{"formula": "Li2 Pb1 S4 Th1", "sg": "P2/m", "xc": "DFT-r2SCAN", "cell volume V [Å³]": 182.3, "number of atoms in the cell": 8}
{"formula": "A15 Ti3Ir", "sg": "Pm-3n", "xc": "revPBE+D3", "cell volume V [Å³]": 118.6, "number of formula units Z": 2}
{"formula": "N3 P1 Sn2", "sg": "Cmc21", "xc": "DFT-r2SCAN", "cell volume V [Å³]": 365.3, "number of formula units Z": 4}
{"formula": "zinc-blende HgSe", "sg": "F-43m", "xc": "PET-OMAD-S (machine-learned potential)", "cell volume V (8 atoms) [Å³]": 230.7}
{"formula": "Hg2 S3 Se1 Zn2", "sg": "P1", "xc": "SevenNet-0 (machine-learned potential)", "cell volume V [Å³]": 193.7, "number of formula units Z": 1}
{"formula": "SrCo2SbN", "sg": "Cmcm", "xc": "DFT-r2SCAN", "cell volume V [Å³]": 337.2, "number of formula units Z": 4}
{"formula": "C2H4N2Se2", "sg": "P21/c", "xc": "HSE06+D3", "cell volume V [Å³]": 277.9, "number of formula units Z": 2, "volume per atom [Å³]": 13.90}
{"formula": "Ca2 O6 Os1", "sg": "P-3", "xc": "DFT-PBEsol", "cell volume V (9 atoms) [Å³]": 103.7}
{"formula": "Cu1 Ta2", "sg": "I4/mcm", "xc": "DFT-r2SCAN", "cell volume V [Å³]": 190.2, "number of atoms in the cell": 12}
{"formula": "Au3 In1 Mg2 Y3", "sg": "Amm2", "xc": "DFT-r2SCAN", "cell volume V [Å³]": 407.5, "number of formula units Z": 2, "volume per atom [Å³]": 22.64}
{"formula": "Au8 Mg2 Pd1", "sg": "C2/m", "xc": "DFT-PBEsol", "cell volume V [Å³]": 367.0, "number of atoms in the cell": 22, "volume per atom [Å³]": 16.68}
{"formula": "Bi2 Mn1 Te4", "sg": "R-3m", "xc": "rev-vdW-DF2", "cell volume V (hexagonal axes, 21 atoms) [Å³]": 663.4}